DFT results

r2SCAN run on LiAu2Tl (#51) finished: volume of the unit cell (Z = 2) = 175.6 Å³
LDA run on Ga5N2As3 (I-4m2) finished: unit cell volume = 341.7 Å³, number of formula units Z = 2